DFT results

Pt₃In in I4/mmm, no. 139
functional: r²SCAN
CIELAB lightness L*: 84
a*: 1
b* coordinate in CIELAB colour space: 5
CIELAB chroma: 5

Hf₅Te₄ in I4/m, no. 87
functional: r²SCAN
temperature derivative of thermal pressure in the a direction at 300 K: 2.7 MPa/K
b-axis thermal pressure coefficient at 300 K: 2.7 MPa/K
thermal pressure coefficient along the c axis at 300 K: 2.8 MPa/K

Gd₅Au₂Sb in I4/mcm, no. 140
functional: r²SCAN
Gd-site μ_spin magnitude (incl. SOC): 7.36 Bohr magnetons
total spin magnetization with SOC: 40.02 μB per formula unit

Pd15Zn4Sb in P4/mmm
functional: r²SCAN
calculated electronic band gap: 0.00 eV